Computed values

[r²SCAN+rVV10 and r²SCAN] Pt3Rb2S4 [Fmmm]: mean energy of the longitudinal polar phonons = 13 meV
[r²SCAN with HSE06 band edges] CdMg5S6 [C2/m], Cd_Mg center, site 4g at 0 0.33 0, in the growth that favours it most: defect formation energy at the valence band maximum (q = +2) = 0.88 eV, defect formation energy at the valence band maximum (q = 0) = 0.31 eV
[r2SCAN] FeBa3N3 [P63/m], (10-11) facet, outermost layer Ba, subsurface Ba and N: outward relaxation of surface Ba atoms relative to the slab center = -0.13 Å
[r2SCAN] Ni3ZrGe2 [P63/mmc], neutral V_Zr center, 36-atom cell: N(E) within ~0.4 eV of E_F = 0.590 states/eV per atom
[r²SCAN shifted to the HSE06 gap] K2NiF4-type Ca2SiO4 [I4/mmm]: refractive index at 589 nm (E ⊥ c) = 1.83, n (E ∥ c, λ = 589 nm) = 1.84; vs experiment: Ca2SiO4 (α, P63/mmc): refractive index = 1.724 (at 589 nm, in the basal plane), refractive index = 1.738 (at 589 nm, along c)
[r²SCAN+rVV10 shifted to the HSE06 gap] CuBr2 [C2/m]: index of refraction at 589 nm along a principal axis tilted 29° from a = 2.00, index of refraction at 589 nm for light polarized 58° from the c-axis = 3.69, refractive index n_b at 589 nm = 4.70
[r²SCAN+U] RbFeBP2O9H [P21/c]: B_0 = 42 GPa
[r2SCAN] TlRbGeO2S [P-1]: Ge–O nearest-neighbor distance = 1.72 Å, Ge–S nearest-neighbor distance = 2.16 Å, Tl–O nearest-neighbor distance = 2.55 Å, Rb–O nearest-neighbor distance = 2.95 Å
[r2SCAN] Al3Au2IrZr2Hf [Amm2], (010) facet, outermost layer Zr, subsurface Au: mean of the two principal surface stresses (tension positive) = 0.6 N/m
[r2SCAN] K3NaOsO6 [R-3c]: mean atomic volume = 15.8 Å³/atom
[r2SCAN] PbCdLi6 [R-3m]: Fermi-level density of states = 0.33 per eV per atom
[PET-OMat-S (machine-learned potential)] CuTiB [Cmcm]: softest optical mode frequency at q = 0 (negative if unstable) = 179.3 cm⁻¹
[r²SCAN+rVV10 with HSE06 band edges] PbO (100) deposited on BaS (100): valence band step from BaS to PbO = -0.08 eV, conduction band step from BaS to PbO = -0.25 eV
[r2SCAN] RbMoO2(AsO4) [Fddd]: Rb 4p orbital occupancy per atom = 6.0, mean energy of the filled rubidium 4p states measured from the valence band edge = -8.15 eV, Mo 4d orbital occupancy per atom = 3.4, mean energy of the filled molybdenum 4d states measured from the valence band edge = -3.77 eV, As 4s orbital occupancy per atom = 0.5, mean energy of the filled arsenic 4s states measured from the valence band edge = -8.41 eV
[r²SCAN with spin–orbit coupling] Pb6SeS5 [C2/m]: spin splitting of the valence band = 0.00 meV, VB spin-splitting coefficient α = 0.00 eV Å, CB spin splitting = 0.00 meV, coefficient α of the linear-in-k spin splitting in the conduction band = 0.00 eV Å
[r2SCAN] RuHfC [P-62m]: CIE L* = 76, a* coordinate in CIELAB color space = -2, CIELAB yellow-blue coordinate b* = -1, C* (CIELAB color) = 2
[r²SCAN+rVV10 with HSE06 band edges] TiBa2S4 [P21/m], P_S center, site 2e at 0.63 0.25 0.95, in the growth that favours it most: formation energy (E_F = E_g/2) = 1.82 eV
[HSE06] Bi2ScCrO6 [P21/c]: electronic dielectric constant = 6.07, refractive index = 2.46, Δn = 0.044, reflectance in the transparent region below the gap = 0.179, α_e = 18.5 Å³ per formula unit
[r2SCAN] Ir2SiO6 [P21]: volumetric mass density = 8.63 g/cc, decomposition energy (negative if stable) = 78 meV/atom, E_coh = 5.56 eV/atom, N(E_F) = 0.30 per eV per atom
[r2SCAN] Cu2BaF8 [C2]: stiffness coefficient c11 = 66.6 GPa, stiffness coefficient c12 = 15.1 GPa, stiffness coefficient c13 = 28.3 GPa, stiffness coefficient c22 = 42.3 GPa, stiffness coefficient c23 = 25.2 GPa, stiffness coefficient c33 = 48.2 GPa
[r2SCAN] Ga5P3Te2S [Pmm2]: electronic dielectric constant = 9.14, lattice contribution to the permittivity ε_latt = 2.77, refractive index = 3.02, Δn = 0.060, reflectance in the transparent region below the gap = 0.253, α_e = 45.3 Å³ per formula unit
[r²SCAN+rVV10 with HSE06 band edges] P63/mmc Nd(0001) on F-43m AlAs(110) (remark: this method failed a lab check: a barrier's change between two metals on one substrate; 4f levels left out): Φ_Bn = 0.772 eV, Φ_Bp = 1.21 eV
[r2SCAN] Mg4ScY [F-43m]: plasma energy ħω_p = 3.80 eV, root-mean-square Fermi velocity = 3.70 ×10⁵ m/s, resistivity–mean free path product (ρλ) = 13.6 ×10⁻¹⁶ Ω m², transport spin polarisation = 13 %
[r²SCAN+rVV10] BiRu3O9 [P3c1]: B_0 = 137 GPa
[PBEsol+DMFT] Mn2AlInN [P4/mmm], on the lattice of Mn2FeInN: largest long-lived d-shell local moment in the paramagnetic state = 1.633 μB, largest equal-time local magnetic moment of any d shell = 2.446 μB, quasiparticle mass enhancement = 3.427
[HSE06 with spin–orbit coupling] In2SiS3 [P-1], holes: Seebeck coefficient α for a doping density of 1e+18/cm³ at 600 K = 527 uV/K, Seebeck coefficient α for a doping density of 1e+19/cm³ at 600 K = 330 uV/K, Seebeck coefficient α for a doping density of 1e+20/cm³ at 600 K = 142 uV/K, Seebeck coefficient α for a doping density of 1e+21/cm³ at 600 K = 34 uV/K
[r2SCAN] B20 cobalt monosilicide, dilute Y impurity (remark: it replaces Si): dissolution energy at saturation = 4.41 eV, volume change ΔV = 15.6 Å³ per solute atom
[DD-RSH-CAM] Cd2MgSe2S [Cmc21], N_Se center (remark: further charges may be stable): acceptor ionization energy (0/1-) = 1.11 eV, E_CBM - E(0/1-) = 2.02 eV
[MEAM (force field)] Ni3Cr [Pmmm], +1% biaxial strain in the (001) plane: mean atomic volume = 11.3 Å³/atom
[r²SCAN+DMFT at 600 K with U = 8 eV and no U on the anions] Ti2O3 [C2/c], u: 8.0, double counting: following, bands: r2scan, kelvin: 600, wavelength: 633 (remark: as a metal, which may be false): paramagnetic gap from the DMFT optics calculation = 0.0 eV, R(633 nm) from DMFT = 20 %, optical absorption coefficient α at λ = 633 nm (DMFT) = 18.6 per μm, DMFT optical conductivity integrated up to 0.5 eV, normalized to the band-structure value = 100 %, solar absorptance α_s of the smooth metallic surface (DMFT) = 59 %, visible light transmittance of a 10 nm metal film (DMFT) = 83 %; vs experiment: Ti2O3 (R-3c): band gap = 0.1 eV
[r2SCAN] GaSrS3 [P-1]: root-mean-square displacement of Sr along one axis at 0 K = 0.049 Å, root-mean-square displacement of Ga along one axis at 0 K = 0.045 Å, root-mean-square displacement of S along one axis at 0 K = 0.057 Å
[PBEsol] AlAgCsF6 [C2], on the lattice of RbAgAlF6: softest optical mode frequency at q = 0 (negative if unstable) = -31.61 cm⁻¹